{"compound": "Na2LiI2Br", "space_group": "Cmc21", "method": "r2SCAN+rVV10", "electron density of states mass [m_e]": 0.31, "effective density of conduction states at 300 K [per cm³]": 4.4e+18, "distance to the next conduction band [eV]": 0.82, "hole mass [m_e]": 1.8, "hole density of states mass [m_e]": 3.1, "effective density of valence states at 300 K [per cm³]": 1.4e+20}
{"compound": "Cu2CoSiS4", "space_group": "Pmn21", "method": "DFT-r2SCAN", "electron density of states mass [m_e]": 9.0, "effective density of conduction states at 300 K [per cm³]": 6.7e+20, "distance to the next conduction band of its spin [eV]": 0.00, "hole mass [m_e]": 1.3, "hole density of states mass [m_e]": 2.1, "effective density of valence states at 300 K [per cm³]": 7.4e+19}
{"compound": "NaCu2AcF8", "space_group": "I422", "method": "DFT-r2SCAN", "electron density of states mass [m_e]": 27, "effective density of conduction states at 300 K [per cm³]": 3.5e+21, "distance to the next conduction band of its spin [eV]": 0.00, "hole density of states mass [m_e]": 21, "effective density of valence states at 300 K [per cm³]": 2.4e+21, "distance to the next valence band of its spin [eV]": 0.00}
{"compound": "potassium tellurite", "space_group": "P-3", "method": "DFT-r2SCAN", "electron density of states mass [m_e]": 1.9, "effective density of conduction states at 300 K [per cm³]": 6.7e+19, "distance to the next conduction band [eV]": 0.74, "hole mass [m_e]": 3.2, "hole density of states mass [m_e]": 3.2, "effective density of valence states at 300 K [per cm³]": 1.5e+20}
{"compound": "PbY2O4", "space_group": "Fd-3m", "method": "DFT-r2SCAN", "electron density of states mass [m_e]": 6.7, "effective density of conduction states at 300 K [per cm³]": 4.4e+20, "distance to the next conduction band [eV]": 0.00, "hole mass [m_e]": 2.2, "hole density of states mass [m_e]": 12, "effective density of valence states at 300 K [per cm³]": 1e+21}
{"compound": "Rb2MgO2", "space_group": "Ibam", "method": "DFT-r2SCAN", "electron density of states mass [m_e]": 0.36, "effective density of conduction states at 300 K [per cm³]": 5.4e+18, "distance to the next conduction band [eV]": 2.49, "hole mass [m_e]": 2.4, "hole density of states mass [m_e]": 2.4, "effective density of valence states at 300 K [per cm³]": 9.6e+19}
{"compound": "Cs4SiS4", "space_group": "P42/nmc", "method": "r2SCAN+rVV10", "electron density of states mass [m_e]": 1.0, "effective density of conduction states at 300 K [per cm³]": 2.6e+19, "distance to the next conduction band [eV]": 0.08, "hole mass [m_e]": 2.3, "hole density of states mass [m_e]": 6.3, "effective density of valence states at 300 K [per cm³]": 3.9e+20}
{"compound": "La3MnGaSe7", "space_group": "P63", "method": "r2SCAN+rVV10", "electron density of states mass [m_e]": 6.5, "effective density of conduction states at 300 K [per cm³]": 4.2e+20, "distance to the next conduction band of its spin [eV]": 0.00, "hole mass [m_e]": 2.2, "hole density of states mass [m_e]": 4.2, "effective density of valence states at 300 K [per cm³]": 2.2e+20}
{"compound": "Tl2MnBr5", "space_group": "Cm", "method": "r2SCAN+U+rVV10", "electron density of states mass [m_e]": 2.7, "effective density of conduction states at 300 K [per cm³]": 1.1e+20, "distance to the next conduction band of its spin [eV]": 3.03, "distance to the conduction bottom of the other spin [eV]": 2.54, "hole mass [m_e]": 1.5, "hole density of states mass [m_e]": 2.4}
{"compound": "PuCl3", "space_group": "P63/m", "method": "DFT-r2SCAN", "electron density of states mass [m_e]": 17, "effective density of conduction states at 300 K [per cm³]": 1.7e+21, "distance to the next conduction band of its spin [eV]": 0.00, "distance to the conduction bottom of the other spin [eV]": 1.66, "hole mass [m_e]": 26, "hole density of states mass [m_e]": 12}
{"compound": "Rb2KPuF6", "space_group": "P21/c", "method": "DFT-r2SCAN", "electron density of states mass [m_e]": 32, "effective density of conduction states at 300 K [per cm³]": 4.5e+21, "distance to the next conduction band of its spin [eV]": 0.00, "distance to the conduction bottom of the other spin [eV]": 0.57, "hole density of states mass [m_e]": 28, "effective density of valence states at 300 K [per cm³]": 3.7e+21}
{"compound": "SrSn4(PO4)6", "space_group": "R-3", "method": "DFT-r2SCAN", "electron density of states mass [m_e]": 0.56, "effective density of conduction states at 300 K [per cm³]": 1e+19, "distance to the next conduction band [eV]": 0.67, "hole mass [m_e]": 29, "hole density of states mass [m_e]": 23, "effective density of valence states at 300 K [per cm³]": 2.7e+21}